Calculated properties

r²SCAN predicts that TaW3B2 [Fmm2] has a volume of the conventional unit cell of 301.4 Å³ and a number of formula units Z of 4.
MACE-MPA-0 (machine-learned potential) gives Co5Al2In [I4/mmm] a conventional cell volume of 199.2 Å³ and a number of formula units Z of 2.
PET-OMat-S (machine-learned potential) predicts that Ru2FeSn [Fm-3m] has a unit cell volume (Z = 4) of 241.7 Å³ and a volume per atom of 15.10 Å³.
r2SCAN+rVV10 gives NaMgScCl6 [P-31c] a volume of the unit cell of 425.3 Å³ and a number of atoms in the cell of 18.
GGA-PBEsol gives HgCd5S4Te2 [R3] a unit cell volume (hexagonal axes) of 996.8 Å³ and a number of formula units Z of 3.
HSE gives Ba3SnO5 [P-43m] a volume of the unit cell of 184.7 Å³ and a number of formula units Z of 1.
r2SCAN+D3(BJ) gives HfSnPtTe6 [P3m1] a unit-cell volume of 264.4 Å³ and a number of formula units Z of 1.
GGA-PBEsol predicts that CsAu [Pm-3m] has a conventional cell volume of 72.50 Å³, a number of formula units Z of 1 and a volume per atom of 36.25 Å³.
r²SCAN gives La3BiTe2 [P-3m1] a volume of the unit cell (6 atoms) of 210.8 Å³.
r²SCAN gives Al3BN2Sb2 [P3m1] a unit-cell volume (Z = 1) of 133.4 Å³ and a volume per atom of 16.68 Å³.
HSE predicts that Hg4SnPb3S4 [P3m1] (remark: doubtful: it relaxed to a cell whose proportions differ from the given one's by over 8%) has a volume of the conventional unit cell of 360.8 Å³, a number of formula units Z of 1 and a volume per atom of 30.06 Å³.
WC predicts that cuprite-type Ag2O has a volume of the conventional unit cell of 104.4 Å³ and a number of formula units Z of 2.
r2SCAN-L gives Pd3InSn2 [P6/mmm] a cell volume of 125.1 Å³ and a number of atoms in the cell of 6.
PET-OMAD-S (machine-learned potential) predicts that CsCl-type TiRu has a cell volume (Z = 1) of 28.21 Å³ and a volume per atom of 14.10 Å³.
r2SCAN+rVV10 gives Cs8At3Br4 [C2/m] a cell volume V (Z = 2) of 1712 Å³ and a volume per atom of 57.08 Å³.
r²SCAN predicts that Sr2CaMg2 [P4/mbm] has a unit cell volume of 404.9 Å³, a number of atoms in the cell of 10 and a volume per atom of 40.49 Å³.